Compound, Symmetry, Theory, Magnetic moment [Bohr magnetons per atom]
tetragonal Li3Sr3H7F2, "P4/mmm, #123", DFT-r2SCAN, 0.00